{"formula": "LiYI4", "sg": "P2/m", "xc": "the RPA on parting layers (on PBEsol's orbitals, with r²SCAN+D4's spacing and relaxation)", "exfoliation energy in the random phase approximation [meV/Å^2]": 8.7}